We ran r2SCAN+rVV10 on Hf(0001) on top of scheelite-type CaMoO₄(112) (remark: the interface didn't stay intact; this method failed its lab check) and found that its W_sep is 2.60 J m⁻², its work of adhesion (capped at twice the metal surface energy) is 2.60 J m⁻² and its contact angle (CA) is 78 °.
We ran r2SCAN+rVV10 on Pm-3m HoHg(111) on P63/mmc Ti2AlC(0001) and found that its W_sep is 2.95 J m⁻², its minimum atom–atom distance between film and substrate is 2.85 Å and its interfacial contact potential is -1.02 eV.
We ran r2SCAN+rVV10 on TiN(100) with a TaNi₂(001) overlayer and found that its W_sep is 3.39 J m⁻², its minimum atom–atom distance between film and substrate is 1.90 Å and its interfacial contact potential is 2.26 eV.
When ZrN(100) with a NbB(010) overlayer, lattice match 2 is calculated with r2SCAN+rVV10, the W_sep is 2.41 J m⁻², the minimum atom–atom distance between film and substrate is 2.37 Å and the interfacial contact potential is 1.94 eV.
We ran r2SCAN+rVV10 on Fdd2 Y3Ge5(001) on F-43m BAs(110) (remark: this method failed a lab check: work of separation) and found that its W_sep is 1.44 J m⁻².
When TlF₃(010) with a NbSe₂(0001) overlayer is calculated with r2SCAN+rVV10 (remark: this method failed a lab check: work of separation), the W_sep is 0.41 J m⁻².
We ran r2SCAN+rVV10 on cubic CdS(110) with a TaSb₂(001) overlayer (remark: this method failed a lab check: work of separation) and found that its W_sep is 1.79 J m⁻².
We ran r2SCAN+rVV10 on Im-3m Nb(100) on P4/nmm HfSiS(001) and found that its W_sep is 2.11 J m⁻², its minimum atom–atom distance between film and substrate is 2.41 Å and its interfacial contact potential is -1.13 eV.
We ran r2SCAN+rVV10 on BaMoO₄(001) with an AlInP₂(001) [zincblende (100)] overlayer and found that its W_sep is 0.801 J m⁻², its minimum atom–atom distance between film and substrate is 2.37 Å and its interface dipole (ID) is 1.11 eV.
When PbO(100) with a Ta(110) overlayer is calculated with r2SCAN+rVV10 (remark: this method failed a lab check: work of separation), the W_sep is 0.909 J m⁻².
When BaCl₂(101) with a Ti(10-10) overlayer is calculated with r2SCAN+rVV10 (remark: this method failed a lab check: work of separation), the W_sep is 1.07 J m⁻².
We ran r2SCAN+rVV10 on CoAsS(010) with a Pt(100) overlayer (remark: this method failed a lab check: work of separation) and found that its W_sep is 2.66 J m⁻².
When Fm-3m K2PtCl6(100) on Fm-3m Tl2PtCl6(100), fit 3 is calculated with r2SCAN+rVV10, the W_sep is 0.599 J m⁻², the minimum atom–atom distance between film and substrate is 3.41 Å and the interface dipole (ID) is -0.767 eV.
We ran r2SCAN+rVV10 on WO₃(001) with a monoclinic BiVO₄(010) overlayer and found that its W_sep is 0.701 J m⁻² and its minimum atom–atom distance between film and substrate is 2.17 Å.
When LuNbO₄(110) with an YPtSb(110) overlayer is calculated with r2SCAN+rVV10, the W_sep is 1.22 J m⁻², the minimum atom–atom distance between film and substrate is 2.22 Å and the interface dipole (ID) is 1.43 eV.
When K₃AuO(100) with a K₂HgO₂(001) overlayer, lattice match 2 is calculated with r2SCAN+rVV10, the W_sep is 0.240 J m⁻², the minimum atom–atom distance between film and substrate is 2.62 Å and the interface dipole (ID) is -0.836 eV.